First-principles data

DFT-r2SCAN gives a neutral missing zirconium atom in Ba$_{2}$O$_{6}$SnZr (Fm$\bar{3}$m) (zirconium-rich environment) a formation energy of 16.18 eV.